First-principles data

Calculations on Cl6 H5 O2 Sb1 (C2/c) with r2SCAN+rVV10 yield an electron effective mass m* along a direction tilted 5° from the reciprocal axis a* of 0.68 m₀, a m_e*[010] of 1.1 m₀ and an electron effective mass in a direction tilted 5 degrees from the c axis of 1.4 m₀. With DFT-r2SCAN, we obtain for Cu1 H3 Li2 (C2/c) an effective electron mass at 21° to the a direction of 0.14 m₀, an electron effective mass along a direction 2° from [101] of 0.62 m₀ and a m_e*[010] of 1.2 m₀. With DFT-r2SCAN, we obtain for lithium hydrazinium fluoroberyllate (Pna21) an effective mass of electrons along the crystallographic c axis of 0.69 m₀, an a-axis electron effective mass of 0.98 m₀ and a m_e*[010] of 3.0 m₀. Calculations on Cr2 Ge1 Ni1 O6 (R3) with r2SCAN+U yield an electron eff. mass (ab plane) of 2.1 m₀ and an effective mass of electrons along the crystallographic c axis of 3.2 m₀. With DFT-r2SCAN, we obtain for Mg1 O6 Pt3 (Cmmm) an effective mass of electrons along the crystallographic c axis of 1.2 m₀, an a-axis electron effective mass of 3.2 m₀ and a m_e*[010] of 4.0 m₀. Calculations on Ni2GaSeS2 (P1) with DFT-r2SCAN yield an electron effective mass along a direction 6° from [01−1] of 1.4 m₀, an electron effective mass along a direction 17° from [1−10] of 5.4 m₀ and an electron effective mass along a direction 8° from [101] of 7.2 m₀. Calculations on C14H30N2O14 (P-1) with r2SCAN+rVV10 yield an electron effective mass in a direction tilted 6 degrees from the c axis of 3.8 m₀ and an electron effective mass m* along a direction tilted 7° from the reciprocal axis a* of 14 m₀. With r2SCAN+rVV10, we obtain for C5H5BrN2 (P21/c) a m_e*[010] of 3.5 m₀ and an effective electron mass at 8° to the a direction of 23 m₀. Calculations on Ag1 Li1 Se1 (Pmn21) with DFT-r2SCAN yield an a-axis electron effective mass of 0.15 m₀, a m_e*[010] of 0.27 m₀ and an effective mass of electrons along the crystallographic c axis of 0.36 m₀. With r2SCAN+U, we obtain for Cr1 O6 Rb1 U1 (P21/c) a m_e*[010] of 18 m₀. With r2SCAN+rVV10, we obtain for C4H9NOS2 (P-1) an electron effective mass at 21° from the b axis of 1.8 m₀, an electron effective mass along a direction 17° from [111] of 2.3 m₀ and an electron effective mass along a direction 15° from [1−1−1] of 8.5 m₀. With r2SCAN+U+rVV10, we obtain for Cl8 Fe2 Pu1 (C2/m) an effective mass of electrons along the crystallographic c axis of 3.4 m₀.